First-principles data

Compound	Space group	Method	Result
rock salt barium telluride	Fm$\bar{3}$m	GGA-PBE	volume of the conventional unit cell (Z = 4) 355.2 Å³
CsKTe	F$\bar{4}$3m	PET-OMAD-S+D3(BJ) (machine-learned potential)	volume of the conventional unit cell 574.1 Å³; number of formula units Z 4